Simulation summary

Formula & Space group & Functional & Result \\
\hline
SrScGa2 & P4/mmm & DFT-r2SCAN & E_above_hull 76 meV atom⁻¹; cohesive energy 3.39 eV atom⁻¹; D(E$_F$) 0.50 per eV per atom; bare Sommerfeld coefficient 4.68 mJ/(mol K²); mass per unit volume 4.85 g/cm³ \\
B2 CoSc & - & r2SCAN, harmonic & vibrational contribution to the entropy at 298 K using the r²SCAN functional 57.6 J/(mol K); r2SCAN maximum zone-center phonon frequency without the nonanalytic correction 229 1/cm; frequency of the most unstable phonon mode from r2SCAN (negative, or 0 if all modes are stable) 0 1/cm; r2SCAN frequency of the lowest optical mode at Γ (negative values denote imaginary frequencies) 221 1/cm; avg. phonon freq. (DFT, r2SCAN) 193 1/cm; zero-point vibrational energy (ZPVE) from the r2SCAN meta-GGA 35.9 meV atom⁻¹ \\
AlPd$_2$Sc & P4/mmm & DFT-r2SCAN & E_above_hull 77 meV atom⁻¹; cohesive energy 4.84 eV atom⁻¹; D(E$_F$) 0.48 per eV per atom; bare Sommerfeld coefficient 4.48 mJ/(mol K²); mass per unit volume 7.37 g/cm³ \\
RuY$_8$ & P$\bar{6}$2m & DFT-r2SCAN & E_above_hull 72 meV atom⁻¹; cohesive energy 4.42 eV atom⁻¹; D(E$_F$) 0.86 per eV per atom; bare Sommerfeld coefficient 18.18 mJ/(mol K²); mass per unit volume 4.97 g/cm³ \\